Computed values

We ran LDA on CrS2 [I-42d] (remark: doubtful: the cells may be in different spin or electronic states, so their differences needn't come from the stated change) and found that its unit-cell volume (Z = 4) is 236.1 Å³ and its volume per atom is 19.68 Å³. We ran optB86b-vdW on ThSiCl [P-3m1, No. 164] and found that its unit-cell volume is 148.3 Å³, its number of atoms in the cell is 6 and its volume per atom is 24.72 Å³. We ran r²SCAN on Ta7Si [P6_3/mmc, No. 194] and found that its unit-cell volume (Z = 2) is 281.1 Å³. We ran MACE-MPA-0 (machine-learned potential) on NiPt [Pm-3m, No. 221] and found that its unit-cell volume is 27.06 Å³ and its number of atoms in the cell is 2.